Simulation summary

hybrid DFT (HSE06) gives SrCuO₂ (Cmmm) a unit cell volume of 212.9 Å³ and a number of atoms in the cell of 16.